Computed values

BiCrPaO5 (C2/c) / HSE06 / sizes of the largest moments within atomic spheres (Cr): 2.92 μB